Within r2SCAN, a CoPd5Ge3(011) slab in Amm2, #38 is found to have an E_surf of 1.4 J/m^2. a ScMgIr2(110) slab in Fm-3m, #225 was studied in r2SCAN, where its E_surf equals 2.0 J/m^2. Within r2SCAN, a Zr2PtGe2(001) slab in C2/m, #12 (17.4 Å slab) is found to have an E_surf of 1.8 J/m^2. a K2HgO2(211) slab in I4/mmm, #139 was studied in r2SCAN+D4, where its E_surf equals 0.4 J/m^2. a Sr2Sb2O5(100) slab in Pnma, #62 (terminated by O over 2 Sb) was studied in r2SCAN, where its E_surf equals 0.2 J/m^2. Within r2SCAN, a CaZn2O3(011) slab in Immm, #71 is found to have an E_surf of 1.0 J/m^2. Within r2SCAN+rVV10, a ZnAl2Se2S2(100) slab in C2, #5 is found to have an E_surf of 0.7 J/m^2.